First-principles data

Cu3GeLi2 (space group R-3m) was studied in r2SCAN meta-GGA, where its unit cell volume (hexagonal axes) equals 247.9 Å³ and its number of formula units Z equals 3.
BiVSe4 (space group Cmcm) was studied in r2SCAN meta-GGA, where its unit cell volume equals 751.5 Å³ and its number of formula units Z equals 4.
Within HISS, Mo6Ta2W (space group C2/m) is found to have a unit cell volume of 285.7 Å³ and a number of formula units Z of 2.
CuHfMgZn (space group F-43m) was studied in SCAN, where its unit cell volume (Z = 4) equals 255.3 Å³ and its volume per atom equals 15.95 Å³.
Al2BaHfO6 (space group R32) was studied in SevenNet-l3i5+D3(BJ) (machine-learned potential), where its unit cell volume (hexagonal axes, Z = 3) equals 324.1 Å³.
Within PET-MAD-S 1.6 (machine-learned potential), Ba2CaSb2 (space group P-3m1) is found to have a unit cell volume of 206.1 Å³ and a number of formula units Z of 1.
Within CHGNet 0.3.0 (machine-learned potential), Np (space group Im-3m) is found to have a unit cell volume (2 atoms) of 35.55 Å³.
Cd2Sb2Sr (space group P-3m1) was studied in DFT (PBEsol), where its unit cell volume equals 148.7 Å³ and its number of formula units Z equals 1.
InRhY4 (space group F-43m) was studied in r2SCAN meta-GGA, where its unit cell volume (96 atoms) equals 2560 Å³.
Within DFT (PBEsol), BaCuSb (space group P6_3/mmc) is found to have a unit cell volume (Z = 2) of 168.1 Å³.
Within DFT (PBE), CrVO4 (space group Cmmm) is found to have a unit cell volume of 117.9 Å³, a number of formula units Z of 2 and a volume per atom of 9.825 Å³.
Within AM05, PdSb3Zr2 (space group P-4m2) is found to have a unit cell volume (6 atoms) of 130.4 Å³.